1. IrPtP4 in P21/c, (010) surface: r²SCAN surface energy per unit area 1.77 J/m²
2. monoclinic CrSe4Te2W2 in Pc, No. 7: r²SCAN+rVV10 absolute local spin moment on Cr including SOC 2.84 μB
3. orthorhombic silver nickel chloride (Ag2NiCl4) in Cmmm, No. 65: r²SCAN+U formation energy from the elements -0.79 eV atom⁻¹
4. rhombohedral Cr12Cs4Ni8O48RbTl3 in R3, No. 146, temperature: 300: Boltzmann equation in r²SCAN+U (remark: without scattering by spins) directionally averaged κL at room temperature (BTE, r2SCAN+U) 0.68 W/m·K, lattice thermal conductivity along the least conductive direction at room temperature (BTE, r2SCAN+U) 0.65 W/m·K, r2SCAN+U Boltzmann-transport phonon thermal conductivity anisotropy factor (highest/lowest direction) at room temperature 1.06